Computed values

Formula, Space group, Theory, Result
rhombohedral TiF₃, -, DFT (r2SCAN), unit-cell volume (hexagonal axes) 337.2 Å³; number of atoms in the cell 24
KNbWO₆, #46, hybrid DFT (HSE06), unit-cell volume (Z = 4) 565.2 Å³
CuPdAu7, P-31m, EAM (force field), unit-cell volume 291.8 Å³; number of atoms in the cell 18
InGaS₃, #148, DFT (PBE), unit-cell volume (hexagonal axes) 623.1 Å³; number of formula units Z 6
Sc₂Rh₃Sn₂, #8, DFT (r2SCAN), unit-cell volume 254.7 Å³; number of formula units Z 2
LiMg₂Zr, #123, DFT (r2SCAN), unit-cell volume 86.00 Å³; number of atoms in the cell 4; volume per atom 21.50 Å³
Ta₃RhPt₂, #123, WC, unit-cell volume (Z = 1) 94.97 Å³
SnTe2, Pa-3, PET-OMat-S (machine-learned potential), unit-cell volume (Z = 4) 444.7 Å³
InAl₂GaAs₂Sb₂, #6, DFT (LDA), unit-cell volume (8 atoms) 211.2 Å³
LaYb₃H₉, #156, DFT (r2SCAN), unit-cell volume (39 atoms) 461.4 Å³
ZrTl, #123, DFT (r2SCAN), unit-cell volume (Z = 1) 45.04 Å³
Mg₂GeO₂Se₂, #8, DFT (LDA), unit-cell volume 543.1 Å³; number of formula units Z 4; volume per atom 19.40 Å³